Computed values

orthorhombic FeCoSb2O8 [Imm2] by PBE+U → unit cell volume 271.2 Å³, number of formula units Z 2
trigonal LiHgB2C2 [P-3m1] by GGA-PBE → unit-cell volume (6 atoms) 65.54 Å³
MoPt3 [P63/mmc] by GGA-PBEsol → unit-cell volume 120.0 Å³, number of atoms in the cell 8, volume per atom 15.00 Å³
triclinic GdMoO4Br [P-1] by PBE+U → unit cell volume 529.2 Å³, number of atoms in the cell 28
orthorhombic SrPb4Se4S [Immm] by HSE → unit cell volume 582.4 Å³, number of formula units Z 2
orthorhombic Y2IrP [Amm2] by r²SCAN → cell volume 168.3 Å³, number of formula units Z 2
HfIrCoGa [F-43m] by GGA-PBEsol → unit cell volume 231.5 Å³, number of formula units Z 4
In2GaAlAs4 [Cm] by SOGGA11 → volume of the unit cell 410.1 Å³, number of atoms in the cell 16, volume per atom 25.63 Å³
tetragonal Fe3Co3Ni [I4mm] by GGA-PBEsol → volume of the conventional unit cell 150.4 Å³, number of atoms in the cell 14, volume per atom 10.74 Å³
rhombohedral Hg2Zn3SSe4 [R3m] by GGA-PBEsol → cell volume V (hexagonal axes) 724.1 Å³, number of atoms in the cell 30, volume per atom 24.14 Å³
monoclinic Cu16MgZn7Si8S32 [Cm] by r2SCANh → unit cell volume 2310 Å³, number of formula units Z 2
tetragonal Ti2TaMoAl12 [P4/mmm] by EAM (force field) (remark: doubtful: it relaxed to a cell whose proportions differ from the given one's by over 8%) → unit-cell volume (16 atoms) 270.0 Å³
orthorhombic MgHg4STe4 [Imm2] by r²SCAN → cell volume V 655.9 Å³, number of formula units Z 2
trigonal KNaS2O3 [P-3m1] by HSE → cell volume V (Z = 2) 274.4 Å³
hexagonal manganese arsenide (MnAs) [P63/mmc] by MACE-MPA-0 (machine-learned potential) → cell volume 66.00 Å³, number of formula units Z 2
trigonal Rb3Mn2GeCl9 [P-3m1] by r2SCAN+U+rVV10 → cell volume V (Z = 1) 395.7 Å³, volume per atom 26.38 Å³
rhombohedral LAO by r2SCAN+D3 → unit cell volume (hexagonal axes) 324.0 Å³, number of atoms in the cell 30
B19 WIr by GGA-PBEsol → cell volume (4 atoms) 58.85 Å³
In3Ga2PAs4 [Cm] by PET-OMAD-S (machine-learned potential) → cell volume 507.2 Å³, number of formula units Z 2
tetragonal ZrRhAs [P4/nmm] by GGA-PBEsol → cell volume V (6 atoms) 116.9 Å³
orthorhombic K4Cu2Te2S [Pbcn] by r²SCAN → volume of the conventional unit cell (Z = 4) 1313 Å³
V7Mo [P4/mmm] by r²SCAN → volume of the unit cell 108.2 Å³, number of formula units Z 1
trigonal VPtSSe3 [P3m1] by rev-vdW-DF2 → cell volume V 120.7 Å³, number of atoms in the cell 6
orthorhombic BiInTe [Pnma] by vdW-DF-cx → unit-cell volume (12 atoms) 399.1 Å³
ScTiNi [Pnma] by HSE12s → conventional cell volume (Z = 4) 200.4 Å³
rhombohedral In6WO12 [R-3] by GGA-PBEsol → unit cell volume (hexagonal axes, 57 atoms) 704.7 Å³
BaSr2Sn3O9 [P4/mmm] by r²SCAN → volume of the conventional unit cell (15 atoms) 205.2 Å³
triclinic NaBi6O4(AsO4)4 [P-1] by r²SCAN → volume of the conventional unit cell (Z = 1) 443.9 Å³
orthorhombic Mg6RhPt5 [Cmmm] by BEEF-vdW → unit cell volume 384.5 Å³, number of atoms in the cell 24
tetragonal MgZnS2 [I41/amd] by MACE-MPA-0 (machine-learned potential) → volume of the unit cell 273.9 Å³, number of formula units Z 4
orthorhombic Ga4SbAs3 [Cmc21] by GGA-PBEsol → unit cell volume 769.7 Å³, number of atoms in the cell 32, volume per atom 24.05 Å³
rhombohedral Li2B [R-3m] by BLYP → unit cell volume (hexagonal axes) 266.2 Å³, number of atoms in the cell 18